Calculated properties

ScCoGa$_{2}$ [Cmcm, no. 63], (021) face, terminated by Sc over Ga
functional: r²SCAN
shift of the outer Sc atoms toward the vacuum, relative to the slab midplane: -0.28 Å

Sc$_{3}$Zn$_{2}$Ga [P$\bar{3}$m1, no. 164], under biaxial strain of +0.8% in the (0001) plane
functional: HSEsol+SOC
computed band gap: 0.00 eV

Nb$_{4}$NiB [P4/mcc, no. 124]
functional: r²SCAN
remark: metallic, and in good metals electrons carry most of the heat
ratio of bulk to shear moduli (K/G): 1.97
longitudinal sound velocity: 6.54 km s⁻¹
transverse wave speed c$_{T}$: 3.60 km s⁻¹
v$_{m}$: 4.01 km s⁻¹
Debye temperature (Θ$_{D}$): 489 K
minimum lattice thermal conductivity: 1.3 W/m·K

HfCuZn2 [Cmcm]
functional: r²SCAN
mean atomic volume: 15.3 Å³ per atom